{"formula": "PuNpI6", "sg": "C2/c, no. 15", "xc": "r2SCAN+rVV10", "unit cell volume (Z = 4) [Å³]": 1441}
{"formula": "MgCa3O4", "sg": "Cmmm, no. 65", "xc": "MACE-MPA-0 (machine-learned potential)", "unit cell volume [Å³]": 209.0, "number of atoms in the cell": 16}
{"formula": "ScCuS2", "sg": "P3m1, no. 156", "xc": "GGA-PBEsol", "unit cell volume [Å³]": 70.04, "number of atoms in the cell": 4}
{"formula": "α-quartz SiO2", "sg": "P3221", "xc": "GGA-PBEsol", "cell volume [Å³]": 115.3, "number of formula units Z": 3}
{"formula": "TiZrO4", "sg": "P4/nbm, no. 125", "xc": "r²SCAN", "unit-cell volume (12 atoms) [Å³]": 126.8}
{"formula": "B2PAs", "sg": "P-4m2, no. 115", "xc": "r2SCAN+D3(BJ)-ATM", "cell volume (4 atoms) [Å³]": 50.09, "volume per atom [Å³]": 12.52}
{"formula": "KO3Cl phase II", "sg": "R3m, no. 160", "xc": "r²SCAN", "volume of the unit cell (hexagonal axes) [Å³]": 238.7, "number of formula units Z": 3}
{"formula": "AlMg14Sb", "sg": "P-6m2, no. 187", "xc": "SevenNet-l3i5 (machine-learned potential)", "volume of the unit cell [Å³]": 360.5, "number of formula units Z": 1, "volume per atom [Å³]": 22.53}
{"formula": "SnRu4Hf3", "sg": "Pmmm, no. 47", "xc": "r²SCAN", "cell volume V (Z = 1) [Å³]": 133.7, "volume per atom [Å³]": 16.71}
{"formula": "Al2MgO4", "sg": "R-3m, no. 166", "xc": "r²SCAN", "cell volume (hexagonal axes, Z = 3) [Å³]": 217.6}
{"formula": "Zn5S3Se2", "sg": "R3m, no. 160", "xc": "Stillinger-Weber (force field)", "volume of the unit cell (hexagonal axes, 30 atoms) [Å³]": 630.6}
{"formula": "Ge5S2SeTe2", "sg": "I4mm, no. 107", "xc": "LAK", "volume of the unit cell (20 atoms) [Å³]": 522.6}
{"formula": "Zn4Cr", "sg": "I4/m, no. 87", "xc": "GGA-PBEsol", "volume of the conventional unit cell [Å³]": 138.6, "number of formula units Z": 2}
{"formula": "Sr2CuO2Br", "sg": "R-3m", "xc": "r2SCAN+rVV10", "unit cell volume (hexagonal axes, Z = 3) [Å³]": 394.7}
{"formula": "Mg2AsN3", "sg": "Cmc2_1, no. 36", "xc": "r²SCAN", "unit-cell volume [Å³]": 287.3, "number of atoms in the cell": 24, "volume per atom [Å³]": 11.97}
{"formula": "SnS2", "sg": "R-3m, no. 166", "xc": "r2SCAN+rVV10", "volume of the unit cell (hexagonal axes) [Å³]": 621.3, "number of atoms in the cell": 27}
{"formula": "SnSi2", "sg": "I41/amd", "xc": "r²SCAN", "cell volume V [Å³]": 295.5, "number of atoms in the cell": 12, "volume per atom [Å³]": 24.63}
{"formula": "Sr2GeBr6", "sg": "P2_1/c, no. 14", "xc": "r2SCAN+rVV10", "unit cell volume (Z = 2) [Å³]": 546.3}
{"formula": "ScK3P2", "sg": "Ibam, no. 72", "xc": "r2SCAN+rVV10", "unit cell volume [Å³]": 748.8, "number of formula units Z": 4}
{"formula": "WV4", "sg": "I4/m, no. 87", "xc": "r²SCAN", "unit cell volume [Å³]": 137.8, "number of formula units Z": 2}
{"formula": "rock-salt BaO", "sg": "Fm-3m", "xc": "GGA-PBE", "volume of the unit cell (8 atoms) [Å³]": 172.8}
{"formula": "AgCuCl6", "sg": "R-3", "xc": "SevenNet-l3i5 (machine-learned potential)", "remark": "doubtful: it relaxed to a cell whose proportions differ from the given one's by over 8%", "unit-cell volume (hexagonal axes, Z = 3) [Å³]": 603.6}
{"formula": "LaIr2Al2", "sg": "I4/mmm", "xc": "GGA-PBEsol", "unit-cell volume (10 atoms) [Å³]": 186.2}
{"formula": "BeCd2SeTe2", "sg": "I-4m2, no. 119", "xc": "GGA-PBEsol", "cell volume (12 atoms) [Å³]": 335.5}
{"formula": "rock-salt BaSe", "sg": "Fm-3m", "xc": "SevenNet-l3i5 (machine-learned potential)", "volume of the conventional unit cell (Z = 4) [Å³]": 299.0}
{"formula": "GaAu3Cs3", "sg": "C2/m, no. 12", "xc": "r²SCAN", "unit cell volume [Å³]": 1027, "number of atoms in the cell": 28, "volume per atom [Å³]": 36.68}
{"formula": "Mg3Sr2O5", "sg": "Immm, no. 71", "xc": "rigid-ion Morse (force field)", "unit cell volume (Z = 2) [Å³]": 262.0}
{"formula": "HfCaSb2", "sg": "R-3m, no. 166", "xc": "r2SCAN+rVV10", "cell volume V (hexagonal axes, 12 atoms) [Å³]": 331.1}
{"formula": "Pd2BaRa7Te2", "sg": "P2_1/m, no. 11", "xc": "r2SCAN+rVV10", "unit cell volume (Z = 2) [Å³]": 1263}
{"formula": "MgLu2O4", "sg": "I4/mmm", "xc": "GGA-PBEsol", "unit cell volume (14 atoms) [Å³]": 159.9}
{"formula": "Ru2Mn3ReSi3", "sg": "Amm2, no. 38", "xc": "GGA-PBE", "unit-cell volume (18 atoms) [Å³]": 243.2}
{"formula": "ScInGaAlSe6", "sg": "R3", "xc": "GGA-PBEsol", "volume of the unit cell (hexagonal axes) [Å³]": 709.9, "number of atoms in the cell": 30}